formula, symmetry, theory, ΔE_hull [meV atom⁻¹], E_coh [eV/atom], electronic DOS g(EF) [per eV per atom], unenhanced Sommerfeld coefficient γ [mJ/(mol K²)], ρ [g/cm³], formation energy with SOC [eV/atom]
monoclinic Ca2PtP2, C2/m, r²SCAN, 57, 4.55, 0.27, 3.15, 5.31, -1.222
SrHf2S4, Cmcm, r²SCAN, 79, 5.67, 0.28, 4.69, 6.42, -1.902